LDA gives ScAl2N3 [Immm, no. 71] a conventional cell volume (Z = 2) of 109.9 Å³.

r2SCAN+rVV10 predicts that cubic PbTiO3 [Pm-3m] has a conventional cell volume (5 atoms) of 60.45 Å³ and a volume per atom of 12.09 Å³.